Simulation summary

| formula | space group | functional | 589 nm refractive index along an indicatrix axis inclined at 55° to b | refractive index n at 27° from [100] (λ = 589 nm) | n(589 nm) at 44° from c |
|---|---|---|---|---|---|
| triclinic Rb3Fe2I8 | P1, #1 | r2SCAN+U+rVV10 shifted to the HSE06 gap | 2.09 | 2.16 | 2.21 |